Formula & Space group & Case & Theory & Remark & Result \\
\hline
V3OF11 & P1 & - & r²SCAN+U+rVV10 & - & volume 12.2 Å³ per atom \\
RbAlIn2I6 & No. 146 & - & HISS & - & volume 44.9 Å³ per atom \\
CrAu14Zn & Amm2 & - & r2SCAN & - & states at Fermi level with spin-orbit coupling 0.34 per eV per atom \\
IrPt2Sn4 & No. 166 & - & r2SCAN & - & elastic constant (C11) 183 GPa; elastic constant (C12) 117 GPa; elastic constant (C13) 88.8 GPa; elastic constant (C33) 218 GPa; elastic constant (C44) 50.5 GPa; elastic constant (C14) 1.4 GPa \\
HfNbB3 & No. 63 & - & r2SCAN & - & interband ε2 (0.5 eV) 52; interband ε2 (0.75 eV) 41; interband ε2 (1 eV) 32; interband ε2 (1.25 eV) 28; interband ε2 (1.5 eV) 25; interband ε2 (2 eV) 21 \\
cation-ordered wurtzite Zn3WN4 & - & C_N defect, Wyckoff position 4b at (0.24, 0.67, 0.62) & r²SCAN with HSE06 band edges & further charges may be stable & transition level above valence band (0/-1) 1.06 eV; transition level below conduction band (0/-1) 2.78 eV \\
Nb3Ni5Sb5 & No. 5 & - & r2SCAN & - & electrons per atom (filled shells, Sb 5p) 3.6; band centre from the valence band top (filled shells, Sb 5p) -3.23 eV \\
Tl2GeSe3 & P-1 & Ge vacancy, in the growth that favours it most & r²SCAN+rVV10 with HSE06 band edges & further charges may be stable & formation energy with Fermi level in mid gap 0.97 eV \\
LiAgSb2Se4 & P2/m & - & HSE06 & - & theoretical least direct gap 0.99 eV; theoretical band gap with spin-orbit coupling 0.31 eV; theoretical least direct gap with spin-orbit coupling 0.92 eV \\
Cu2SiTe3 & Cc & - & r²SCAN+rVV10 & - & rms displacement at 298 K (Cu, a) 0.126 Å; rms displacement at 298 K (Cu, b) 0.123 Å; rms displacement at 298 K (Cu, c) 0.126 Å; rms displacement at 298 K (Si, a) 0.097 Å; rms displacement at 298 K (Si, b) 0.099 Å; rms displacement at 298 K (Si, c) 0.101 Å \\
NbO(AsO4) & No. 85 & As_Nb defect & r²SCAN with HSE06 band edges & further charges may be stable & zero phonon line (electron capture at charge +1) 3.00 eV; relaxation energy (electron capture at charge +1) 1.31 eV; mean phonon energy (electron capture at charge +1) 56 meV; lower bound on the Huang Rhys factor (electron capture at charge +1) 23.3; classical barrier to nonradiative capture (electron capture at charge +1) 0.55 eV; emission peak if radiative (electron capture at charge +1) 1.69 eV \\
RuPt & No. 123 & shear strain of +4.5% between the [100] and [001] directions & r2SCAN & without LO-TO splitting & highest zone-center phonon frequency 217 cm⁻¹ \\
C4H5CdClN2O3 & No. 14 & - & r²SCAN+rVV10 & - & electrons per atom (filled shells, Cd 4d) 10; band centre from the valence band top (filled shells, Cd 4d) -6.06 eV; electrons per atom (filled shells, C 2p) 2.6; band centre from the valence band top (filled shells, C 2p) -4.44 eV; electrons per atom (filled shells, O 2p) 4.9; band centre from the valence band top (filled shells, O 2p) -3.17 eV \\
CaLa2Ni3Pt6 & R-3m & - & r2SCAN & - & resistivity times mean free path along worst axis 25.8 ×10⁻¹⁶ Ω m²; spin polarisation of current -8 % \\
CaY2S4 & No. 62 & Tb_Ca defect, in the growth limit that most favours this defect & r²SCAN with HSE06 band edges & further charges may be stable & formation energy with Fermi level in mid gap -1.21 eV \\
CePt2Si2 & No. 129 & - & r2SCAN & - & formation energy -1.18 eV per atom \\
L10 iron palladium & - & - & r2SCAN & - & mean Bader basin volume (Fe) 11.1 Å³; mean Bader basin volume (Pd) 16.3 Å³ \\
La2Zn4Ga3Al & P-4m2 & - & r2SCAN & - & mean Bader charge (La) 1.45 e; mean Bader charge (Zn) -0.50 e; mean Bader charge (Ga) -0.52 e; mean Bader charge (Al) 0.67 e \\
NaSrAs & No. 189 & absolute temperature 300 K & r²SCAN+rVV10 & - & lattice thermal conductivity 2.8 W/(m K); isotopically pure lattice thermal conductivity 2.8 W/(m K); lattice thermal conductivity in 100 nm grains 2.1 W/(m K); lattice thermal diffusivity 1.9 mm²/s; isochoric heat capacity 1.49 MJ/(m³ K); heat capacity weighted anharmonic linewidth percent of frequency 1.3 \\
Zr8Pd3Zn & No. 123 & (101) slab, Zr termination above Pd, Zr, Zr, Pd, Zr, Zr and Zn & r2SCAN & - & work function 3.64 eV \\
Ba2Ga2SiO7 & No. 4 & - & HSE06 & - & theoretical least direct gap 5.09 eV; theoretical band gap with spin-orbit coupling 5.08 eV \\
Mg6Se5S & No. 12 & absolute temperature 300 K & r2SCAN & - & frequency below which heat is carried (50%) 54 cm-1; frequency below which heat is carried (90%) 132 cm-1 \\
Nb2Co5Ni & No. 65 & - & PBEsol & - & density of states within about 0.4 eV of the Fermi level 1.196 states/eV per atom; spin polarisation near the Fermi level -31.53 %; shear modulus (Hill average) 102.2 GPa; Young's modulus (Hill average) 267.6 GPa; highest zone-centre vibration of the computed cell 261.0 cm⁻¹; largest spin moment on one atom 0.998 μB \\
Sr2CoRhO5 & No. 36 & - & r²SCAN+U & - & electron density of states mass 8.2 m_e; effective density of conduction states at 300 K 5.9e+20 per cm³; distance to the next conduction band of its spin 0.00 eV; hole mass 7.5 m_e; hole density of states mass 14 m_e; effective density of valence states at 300 K 1.3e+21 per cm³ \\